The (001) face of CuAl$_2$AsSe$_2$ [I$\bar{4}$m2] was studied in r²SCAN (remark: may be polar), where its surface formation energy equals 1.25 J m-2.
Rb$_2$PtTe$_2$ (rubidium platinum telluride) [Immm] was studied in r²SCAN, where its static dielectric constant equals 9.3.
Ca$_3$Al$_3$N$_5$ (calcium aluminum nitride) [P$\bar{1}$] was studied in r²SCAN, where its crystal density equals 3.10 g cm⁻³, its energy relative to competing phases equals -6 meV per atom and its atomization energy per atom equals 5.12 eV atom⁻¹.
Interstitial Cu in amorphous Al2SiO5 (mean over sites) was studied in HSE06 (remark: this method missed its lab check; a learned potential made the glass; HSE06 spreads holes too much in silica), where its vertical (Franck–Condon) +2 → +1 transition level above the VBM equals 3.00 eV, its vertical (Franck–Condon) +2 → +1 transition level below the CBM equals 2.74 eV, its vertical (Franck–Condon) 0 → +1 transition level above the VBM equals 2.40 eV, its vertical (Franck–Condon) 0 → +1 transition level below the CBM equals 3.34 eV, its vertical (Franck–Condon) 0 → -1 transition level above the VBM equals 5.69 eV and its vertical (Franck–Condon) 0 → -1 transition level below the CBM equals 0.08 eV.
Rb$_2$KLaBr$_6$ (rubidium potassium lanthanum bromide) [P2$_1$/c] was studied in r²SCAN+rVV10, where its formation energy equals -2.11 eV atom⁻¹.
The (100) surface of KPO2F2 [Pnma] (ending in half a plane of F over PO2, F, K, half a plane of F and K, from the bulk band edges) was studied in HSE06, where its surface EA equals 2.15 eV.
shcherbinaite (vanadium pentoxide) (+0.75% [010]/[100] shear strain) was studied in r²SCAN, where its lowest zone-center optical phonon frequency (negative if imaginary) equals 66.13 1/cm, its mean high-frequency relative permittivity equals 5.010 and its static refractive index n(0) averaged over directions equals 2.238. In experiments on unstrained V2O5 (Pmmn), the electronic permittivity is 4 and the refractive index is 2.42.
Substitutional Ga on the Sn site (14-fold site) in intermetallic Nb$_4$Sn$_3$ [I4/mmm] (1-in-15 replacement) was studied in HSE06, where its density of states within about 0.4 eV of the Fermi energy equals 0.429 states/eV per atom.
FePt$_3$B$_4$ (iron platinum boride) [Pmm2] was studied in r²SCAN, where its density of states within about 0.2 eV of the Fermi energy equals 0.323 states/eV per atom, its spin polarization near the Fermi level equals -6.36 % and its maximum site-projected spin moment equals 1.837 μ_B.
ScMg3Cu8 [R3m] was studied in r²SCAN, where its ħω_p equals 5.00 eV, its root mean square (RMS) electron velocity on the Fermi surface equals 4.82 ×10⁵ m/s, its product of resistivity and mean free path equals 11.1 ×10⁻¹⁶ Ω m², its min. plasma freq. equals 4.69 eV, its Drude plasma energy (maximum over directions) equals 5.58 eV and its ρλ along the most favorable axis equals 9.64 ×10⁻¹⁶ Ω m².
Within r²SCAN, ScFeGa5 [P4/mmm] is found to have an occupation n_4p per Ga atom of 2.1 and a Ga 4p-band center vs. E$_F$ (occupied states) of -3.90 eV.
Within r²SCAN, Ag2MgGeO4 [Pc] is found to have a calculated energy band gap of 0.98 eV.
Within r²SCAN + SOC, intermetallic La$_3$Co$_2$Ni$_7$ [R$\bar{3}$m] is found to have a magnetocrystalline anisotropy constant of 0.91 MJ/m³ and a magnetocrystalline energy of 0.51 meV per magnetic atom.
intermetallic HfZn$_2$Al$_5$ [C2/m] was studied in r²SCAN, where its unsigned quadrupole coupling constant (QCC) of Zn equals 13.6 MHz and its Zn NQR frequency ν$_{NQR}$ (highest line) equals 3.74 MHz.
Within r²SCAN, CaLaPt$_2$P$_2$ (calcium lanthanum platinum phosphide) [P$\bar{3}$m1] is found to have a formation energy of -1.41 eV atom⁻¹.
Within HSE12+SOC, PtSi$_2$ (platinum silicide) [Fm$\bar{3}$m] is found to have a lowest zone-center optical phonon frequency (negative if imaginary) of 268.9 1/cm.
Within PBEsol, intermetallic Au$_2$AgAl [P4/mmm] (remark: without LO-TO splitting) is found to have a top zone-centre optical mode of 254 1/cm.
La$_2$Au$_3$Si (lanthanum gold silicide) [Pmm2] was studied in PBEsol, where its calculated energy band gap equals 0.00 eV.
Within r²SCAN+rVV10 shifted to the HSE06 gap, CsYCdTe$_3$ (cesium yttrium cadmium telluride) [Cmcm] is found to have a n(0) of 2.52, a high-frequency relative permittivity of 6.36, an index of refraction at 589 nm of 2.79, a birefringence Δn at long wavelengths of 0.162, a birefringence Δn at 589 nm of 0.241 and a direct optical absorption onset E$_{onset}$ at 1 μm⁻¹ of 2.39 eV.
intermetallic MnFeIr$_4$Ga$_2$ [P4/mmm] was studied in r²SCAN, where its ħω_p equals 3.78 eV, its root mean square (RMS) electron velocity on the Fermi surface equals 6.18 ×10⁵ m/s, its product of resistivity and mean free path equals 24.9 ×10⁻¹⁶ Ω m², its min. plasma freq. equals 3.63 eV, its Drude plasma energy (maximum over directions) equals 3.85 eV and its ρλ along the most favorable axis equals 24.0 ×10⁻¹⁶ Ω m².
Within r²SCAN, the (101) face of Ruddlesden–Popper bilayer strontium ruthenate [I4/mmm] (outermost layer O, subsurface Sr and O) is found to have a work function Φ of 4.10 eV.
The (100) face of intermetallic MoCo$_3$ [Pmmn] (8.0 Å thick film) was studied in r²SCAN+rVV10 (remark: doubtful), where its density of states within about 0.2 eV of the Fermi energy equals 0.854 states/eV per atom, its spin polarization near the Fermi level equals -15.93 % and its maximum site-projected spin moment equals 1.526 μ_B.
Within r²SCAN, Sc5Pt4Cu [P4/mmm] is found to have a color coordinate L* of 75, a CIELAB a* of 4, a b* coordinate in CIELAB colour space of 32 and a CIELAB chroma of 32.
intermetallic Zr$_2$PdAu [Pmc2$_1$] was studied in r²SCAN, where its ħω_p equals 2.54 eV, its root mean square (RMS) electron velocity on the Fermi surface equals 2.31 ×10⁵ m/s, its product of resistivity and mean free path equals 19.5 ×10⁻¹⁶ Ω m², its min. plasma freq. equals 2.43 eV, its Drude plasma energy (maximum over directions) equals 2.60 eV and its ρλ along the most favorable axis equals 17.2 ×10⁻¹⁶ Ω m².
Ca$_4$YO(BO$_3$)$_3$ (yttrium calcium oxyborate) [Cm] was studied in r²SCAN (remark: without LO-TO splitting), where its top zone-centre optical mode equals 1356 1/cm.
KZn(HPO4)(H2PO4)·H2O [P-1] was studied in r²SCAN shifted to the HSE06 gap, where its n(0) equals 1.53, its high-frequency relative permittivity equals 2.33, its index of refraction at 589 nm equals 1.53, its birefringence Δn at long wavelengths equals 0.019, its birefringence Δn at 589 nm equals 0.020 and its Abbe number equals 82.
Na$_4$LaCe$_3$S$_8$ (sodium lanthanum cerium sulfide) [R$\bar{3}$m] was studied in r²SCAN, where its volume per atom equals 25.1 Å^3/atom.
HfCl$_2$ (hafnium dichloride) [Fmm2] (at the lattice parameters of TiCl$_2$) was studied in vdW-DF2, where its calculated energy band gap equals 0.81 eV.
Rb$_5$Hg$_2$F$_{12}$ (rubidium mercury fluoride) [C2/m] was studied in r²SCAN, where its absolute local spin moment on Hg including SOC equals 0.16 μ_B and its total spin moment (SOC included) equals 2.98 μB per formula unit.
Pd on a ZnO(000$\bar{1}$) substrate was studied in r²SCAN with HSE06 band edges (remark: this method failed its lab check), where its Schottky barrier to the conduction band equals 0.82 eV and its Schottky barrier to the valence band equals 1.68 eV. Experiment gives Pd on ZnO a Schottky barrier for electrons of 0.68 eV (nonpolar face, vacuum-cleaved, internal photoemission).
Within LDA, InAlP$_2$ (indium aluminum phosphide) [R3m] (ε$_{biax}$ = +1% in the (11$\bar{2}$0) plane) is found to have an E$_{strained}$ − E$_{unstrained}$ of 2.190 meV per atom and a mean in-plane stress (negative in compression) of 1.555 GPa.
Within r²SCAN+U, Ca2V3O8 [P63] is found to have a net spin moment of 0.00 μB/atom.